{"compound": "monoclinic HfO2", "system": "Mg_{Hf}-V_{O}", "method": "HSE06 hybrid DFT", "metastable charge-state transition level (1+/0) referenced to the VBM [eV]": 0.72, "metastable charge-state transition level (1+/0) under the CBM [eV]": 4.97}
{"compound": "alpha-Al2O3", "space_group": "R-3c", "system": "Mg on Al's site next to interstitial Cu", "method": "r2SCAN meta-GGA", "remark": "Mg_Al–Cu_i can rearrange into a lower defect", "metastable charge-state transition level (0/1-) referenced to the VBM [eV]": 7.18}
{"compound": "h-BN", "space_group": "P6_3/mmc", "system": "B_{N}-N_{B}", "method": "HSE06 hybrid DFT", "metastable charge-state transition level (0/1-) referenced to the VBM [eV]": 5.25, "metastable charge-state transition level (0/1-) under the CBM [eV]": 0.30, "metastable charge-state transition level (1-/2-) referenced to the VBM [eV]": 0.90, "metastable charge-state transition level (1-/2-) under the CBM [eV]": 4.65}
{"compound": "ordered Hf0.5Zr0.5O2", "space_group": "Pc", "system": "Al_{Hf}-W_{Hf}, an ordered alloy", "method": "r2SCAN meta-GGA", "remark": "some electrons of Al_Hf–W_Hf(-4) may be the host's own; Al_Hf–W_Hf(-4) may not be converged", "metastable charge-state transition level (3-/4-) referenced to the VBM [eV]": 4.28}
{"compound": "sphalerite (ZnS)", "system": "Cl_{S}-Cl_{S}", "method": "HSE06 hybrid DFT", "remark": "the host may rearrange around Cl_S–Cl_S(0)", "metastable charge-state transition level (1+/0) referenced to the VBM [eV]": 2.36, "metastable charge-state transition level (1+/0) under the CBM [eV]": 1.02}
{"compound": "beta-Si3N4", "system": "B_{Si}-P_{Si}", "method": "HSE06 hybrid DFT", "remark": "some electrons of B_Si–P_Si(-4) may be the host's own; B_Si–P_Si(-4) may not be converged", "metastable charge-state transition level (3-/4-) referenced to the VBM [eV]": 5.58, "metastable charge-state transition level (3-/4-) under the CBM [eV]": 0.20}
{"compound": "ZrSiO4", "space_group": "I41/amd", "system": "P on Si's site next to P on Si's site", "method": "r2SCAN meta-GGA", "remark": "some electrons of P_Si–P_Si(-4) may be the host's own; P_Si–P_Si(-4) may not be converged", "metastable charge-state transition level (3-/4-) referenced to the VBM [eV]": 5.28}
{"compound": "low quartz (SiO2)", "system": "Ga_{Si}-H_{i}", "method": "HSE06 hybrid DFT", "metastable charge-state transition level (0/1-) referenced to the VBM [eV]": 7.31, "metastable charge-state transition level (0/1-) under the CBM [eV]": 0.48, "metastable charge-state transition level (1-/2-) referenced to the VBM [eV]": 5.77, "metastable charge-state transition level (1-/2-) under the CBM [eV]": 2.01}
{"compound": "beta-Ga2O3", "system": "Sn_{Ga}-V_{Ga}", "method": "r2SCAN meta-GGA", "remark": "Sn_Ga–v_Ga can rearrange into a lower defect", "metastable charge-state transition level (1+/0) referenced to the VBM [eV]": 0.06, "metastable charge-state transition level (0/1-) referenced to the VBM [eV]": 1.05, "metastable charge-state transition level (1-/2-) referenced to the VBM [eV]": 0.80}
{"compound": "anatase TiO2", "space_group": "I4_1/amd", "system": "V_{O}-H_{i}", "method": "HSE06 hybrid DFT", "remark": "the atom fills the vacancy", "metastable charge-state transition level (2+/1+) referenced to the VBM [eV]": 2.53, "metastable charge-state transition level (2+/1+) under the CBM [eV]": 1.12}
{"compound": "bixbyite Sc2O3", "system": "Zr_{Sc}-V_{Sc}", "method": "r2SCAN meta-GGA", "remark": "the host may rearrange around Zr_Sc–v_Sc(+1)", "metastable charge-state transition level (1+/0) referenced to the VBM [eV]": 1.04}
{"compound": "hexagonal La2O3", "space_group": "P-3m1", "system": "C_{O}", "method": "r2SCAN meta-GGA", "remark": "the host may rearrange around C_O(+4)", "metastable charge-state transition level (5+/4+) referenced to the VBM [eV]": 0.47, "metastable charge-state transition level (4+/3+) referenced to the VBM [eV]": 2.69}
{"compound": "rhombohedral LaAlO3", "space_group": "R-3c", "system": "vacancy of Al next to a vacancy of O", "method": "r2SCAN meta-GGA", "remark": "a level of v_Al–v_O may be missing", "metastable charge-state transition level (0/1-) referenced to the VBM [eV]": 0.23}
{"compound": "ZnGaInO4", "space_group": "P2/m", "system": "Li_{Zn}-N_{O}, an ordered alloy", "method": "HSE06 hybrid DFT", "metastable charge-state transition level (0/1-) referenced to the VBM [eV]": 0.98, "metastable charge-state transition level (0/1-) under the CBM [eV]": 2.01}
{"compound": "CuAu-I ordered In0.5Ga0.5As", "space_group": "P-4m2", "system": "Si_{In}-V_{As}, an ordered alloy", "method": "HSE06 hybrid DFT", "metastable charge-state transition level (2+/1+) referenced to the VBM [eV]": 0.56, "metastable charge-state transition level (2+/1+) under the CBM [eV]": 0.07}
{"compound": "rutile SnO2", "system": "Ta_{Sn}-V_{Sn}", "method": "r2SCAN meta-GGA", "remark": "the host may rearrange around Ta_Sn–v_Sn(0); Ta_Sn–v_Sn can rearrange into a lower defect", "metastable charge-state transition level (0/1-) referenced to the VBM [eV]": 0.99}
{"compound": "monoclinic ZrO2", "space_group": "P2_1/c", "system": "La_{Zr}-Mg_{Zr}", "method": "r2SCAN meta-GGA", "metastable charge-state transition level (2-/3-) referenced to the VBM [eV]": 1.10}
{"compound": "AlN", "system": "H_{i}-N_{i}", "method": "HSE06 hybrid DFT", "metastable charge-state transition level (0/1-) referenced to the VBM [eV]": 5.46, "metastable charge-state transition level (0/1-) under the CBM [eV]": 0.14, "metastable charge-state transition level (1-/2-) referenced to the VBM [eV]": 3.38, "metastable charge-state transition level (1-/2-) under the CBM [eV]": 2.22}
{"compound": "alpha-quartz GeO2", "system": "V_{Ge}", "method": "PBE0", "remark": "v_Ge(-4) may not be converged; v_Ge can rearrange into a lower defect", "metastable charge-state transition level (3-/4-) referenced to the VBM [eV]": 4.60}
{"compound": "cuprite (Cu2O)", "system": "Mg_{Cu}-Mg_{Cu}", "method": "r2SCAN meta-GGA", "metastable charge-state transition level (2+/1+) referenced to the VBM [eV]": -0.40}
{"compound": "zircon-type HfSiO4", "system": "H_{i}", "method": "r2SCAN meta-GGA", "metastable charge-state transition level (1+/0) referenced to the VBM [eV]": 5.11, "metastable charge-state transition level (0/1-) referenced to the VBM [eV]": 2.61}
{"compound": "MgO", "system": "B_{Mg}-N_{O}", "method": "PBE0", "remark": "B_Mg–N_O(+4) has rearranged away from the named sites; B_Mg–N_O(+4) may not be converged", "metastable charge-state transition level (4+/3+) referenced to the VBM [eV]": 1.74}
{"compound": "InP", "system": "V_{P}", "method": "HSE06 hybrid DFT", "metastable charge-state transition level (3+/2+) referenced to the VBM [eV]": 0.46, "metastable charge-state transition level (3+/2+) under the CBM [eV]": 0.89, "metastable charge-state transition level (2+/1+) referenced to the VBM [eV]": 0.11, "metastable charge-state transition level (2+/1+) under the CBM [eV]": 1.24, "metastable charge-state transition level (1+/0) referenced to the VBM [eV]": 1.22, "metastable charge-state transition level (1+/0) under the CBM [eV]": 0.13}
{"compound": "CdTe", "system": "As_{Te}-V_{Cd}", "method": "r2SCAN meta-GGA", "remark": "the host may rearrange around As_Te–v_Cd(0); the host may rearrange around As_Te–v_Cd(-1); As_Te–v_Cd can rearrange into a lower defect", "metastable charge-state transition level (0/1-) referenced to the VBM [eV]": 0.29}